First-principles data

La2TaIr3 in R-3m by r²SCAN (remark: metallic, and in good metals electrons carry most of the heat) -> bulk/shear modulus ratio 2.68, longitudinal sound velocity 4.11 km/s, shear wave velocity 2.05 km/s, average acoustic velocity 2.30 km/s, Debye temperature 252 K, lower limit of lattice thermal conductivity 0.62 W/(m K)